Calculated properties

| Crystal | Space group | Theory | Result |
|---|---|---|---|
| Rh$_2$TaSi | #139 | r²SCAN | resistivity times mean free path along worst axis 13.9 ×10⁻¹⁶ Ω m² |
| ZrNbTe$_4$ | #10 | r2SCAN+rVV10 | resistivity times mean free path along worst axis 72.6 ×10⁻¹⁶ Ω m²; spin polarisation of current 0.0 % |
| SnS | #38 | r2SCAN+rVV10 | resistivity times mean free path along worst axis 210 ×10⁻¹⁶ Ω m² |
| Ba$_3$Pt$_2$In$_9$ | #71 | r²SCAN | resistivity times mean free path along worst axis 40.7 ×10⁻¹⁶ Ω m² |
| YMgNi10 | Pmmm | r²SCAN | resistivity times mean free path along worst axis 13.6 ×10⁻¹⁶ Ω m²; spin polarisation of current 18 % |
| Y$_4$PtPTe$_2$ | #10 | r2SCAN+rVV10 | resistivity times mean free path along worst axis 35.7 ×10⁻¹⁶ Ω m² |
| Mg$_2$Ag$_2$In | #15 | r²SCAN | resistivity times mean free path along worst axis 15.8 ×10⁻¹⁶ Ω m² |
| MgPd$_5$Al | #123 | r²SCAN | resistivity times mean free path along worst axis 12.9 ×10⁻¹⁶ Ω m² |